NaCa8SmTi10Si10O50 (space group P1) / r2SCAN+U / cell volume (Z = 1): 923.2 Å³
double perovskite barium magnesium tungstate / MACE-MPA-0 (machine-learned potential) / cell volume (40 atoms): 557.0 Å³
TaTiB4 (space group P6/mmm) / LDA / cell volume (6 atoms): 51.09 Å³
Ag2MgSiTe4 (space group I-4) / HSE06 / cell volume (Z = 2): 502.7 Å³
WMoN2 (space group Imm2) / PET-OMAD-S (machine-learned potential) / cell volume: 79.94 Å³ / number of formula units Z: 2 / volume per atom: 9.992 Å³
LaGaAsF (space group P4/nmm) / r2SCAN / cell volume (Z = 2): 165.3 Å³
CrNbHfN3 (space group Imm2) / r2SCAN / cell volume: 127.1 Å³ / number of formula units Z: 2
TaVO5 (space group P-1) / PET-OMAD-S (machine-learned potential) / cell volume: 154.2 Å³ / number of atoms in the cell: 14